{"compound": "L1₂-ordered AgPt₃", "system": "uniaxial [001] strain of -1.6%", "method": "PET-OMat-S (machine-learned potential)", "lowest optical phonon at the zone centre (negative if imaginary) [cm⁻¹]": 107.3}
{"compound": "F", "space_group": "No. 166", "system": "at p = 1.5 GPa", "method": "rVV10", "lowest optical phonon at the zone centre (negative if imaginary) [cm⁻¹]": 61.30}
{"compound": "C₂O₆RbSc", "space_group": "No. 148", "method": "DFT-HSE06", "lowest optical phonon at the zone centre (negative if imaginary) [cm⁻¹]": 83.11}
{"compound": "HfS₃SeSn", "space_group": "No. 6", "method": "r2SCAN+D3(BJ)", "lowest optical phonon at the zone centre (negative if imaginary) [cm⁻¹]": 47.07}
{"compound": "CuMgO₂", "space_group": "No. 67", "system": "uniaxial [010] strain of +1.5%", "method": "DFT-r2SCAN", "lowest optical phonon at the zone centre (negative if imaginary) [cm⁻¹]": 131.5}
{"compound": "Cd3Zn2Se2Te3", "space_group": "R3m", "system": "-0.75% biaxial strain in the (0001) plane", "method": "Stillinger-Weber (force field)", "lowest optical phonon at the zone centre (negative if imaginary) [cm⁻¹]": 34.43}
{"compound": "ScNiF6", "space_group": "R-3", "system": "at 6 GPa", "method": "DFT-r2SCAN", "lowest optical phonon at the zone centre (negative if imaginary) [cm⁻¹]": 142.9}
{"compound": "Cu4AgIn", "space_group": "C2/m", "system": "on the lattice of Au4AgIn", "method": "DFT-HSE06", "lowest optical phonon at the zone centre (negative if imaginary) [cm⁻¹]": 12.77}
{"compound": "Pt3S2Se2Te2", "space_group": "P3m1", "method": "r2SCAN+D3(BJ)", "lowest optical phonon at the zone centre (negative if imaginary) [cm⁻¹]": 27.63}
{"compound": "Pb₄S₄TeZn", "space_group": "No. 87", "method": "MACE-MPA-0 (machine-learned potential)", "lowest optical phonon at the zone centre (negative if imaginary) [cm⁻¹]": -63.52}
{"compound": "Ba₂O₆PbZr", "space_group": "No. 225", "system": "+1% strain along [111], no Poisson relaxation", "method": "DFT-PBEsol", "lowest optical phonon at the zone centre (negative if imaginary) [cm⁻¹]": -102.1, "mean electronic relative permittivity": 5.251, "long-wavelength refractive index (mean over directions)": 2.292, "birefringence (extraordinary less ordinary index)": 0.008}
{"compound": "Y2Pt2Zn", "space_group": "Immm", "method": "DFT-PBEsol", "lowest optical phonon at the zone centre (negative if imaginary) [cm⁻¹]": 83.60, "electron-phonon coupling constant λ": 0.357, "electrons' mean free path at 300 K [nm]": 6.240}
{"compound": "Cr₃Pt₇", "space_group": "No. 12", "method": "MACE-MPA-0 (machine-learned potential)", "lowest optical phonon at the zone centre (negative if imaginary) [cm⁻¹]": 68.81}